Formula; Space group; System; Theory; Remark; Result
monoclinic Mg3TeSe2; No. 9; vacancy on the selenium sublattice (V_Se), under growth conditions most conducive to the defect, on the 4a site at (0.39, 0.25, 0.63); r2SCAN+rVV10 with HSE06 band edges; further charges may be stable; "defect formation energy at the valence band maximum (q = +2) -1.51 eV; defect formation energy at the valence band maximum (q = +1) 0.12 eV; defect formation energy at the valence band maximum (q = 0) 1.66 eV; defect formation energy at the valence band maximum (q = -1) 4.73 eV; defect formation energy at the valence band maximum (q = -2) 8.51 eV"
monoclinic TlBiP2Se6; No. 14; -; r2SCAN+rVV10 shifted to the HSE06 gap; -; "RI (long-wavelength limit) 3.07; ε_∞ 9.42; n(589 nm) 3.66; static electronic birefringence 0.089; birefringence at a wavelength of 589 nm 0.073; direct absorption edge (α = 1 μm⁻¹) 2.08 eV"
La6InSn; P4/mmm; -; r²SCAN; -; "d ln μ/d ln V of the magnetic moment μ 10.9; bulk modulus 39.8 GPa"
PdPt2AuO6; Cmmm; -; r²SCAN; -; "number of electrons in occupied 2p states per O atom 4.9; band center ε_2p − E_F of occupied O states -5.02 eV"
PtCu2; Cmcm; -; PET-OMat-S (machine-learned potential); -; V/N 13.2 Å^3/atom
orthorhombic Ca2Zn3Si; No. 69; -; r²SCAN; -; theoretical band gap 0.00 eV
Y2Co2In; C2/c; -; r²SCAN; -; "4d-projected local density of states at the Fermi level per eV per yttrium atom 0.61; 3d-projected local density of states at the Fermi level per eV per cobalt atom 0.92; 5s-projected local density of states at the Fermi level per eV per indium atom 0.040; 5p-projected local density of states at the Fermi level per eV per indium atom 0.62"
tetragonal Pd6SnBi2; No. 107; -; r2SCAN+rVV10; -; formation enthalpy -0.36 eV/atom